Calculated properties

LiZr2Sn3TaO13 (P2_1, No. 4), H_i defect
functional: derived from HSE06, and from the study of a defect (r2SCAN, against HSE06's band edges, with one trapped carrier's self-interaction removed), and from the study of a defect (r2SCAN, against HSE06's band edges)
ΔEf(H⁺) for EF at the donor level of hydrogen: 1.76 eV

LaPd2Pt3 (P6/mmm, No. 191)
functional: r2SCAN
real part of the dielectric function at 633 nm: -7.9
dielectric loss factor ε″ at 633 nm wavelength: 27

Hg3AsClI2 (Pm, No. 6)
functional: PET-MAD-S 1.6 (machine-learned potential)
E_f: -0.43 eV atom⁻¹

NaTa3O8 (Ibam, No. 72)
functional: r2SCAN
E_f: -3.02 eV atom⁻¹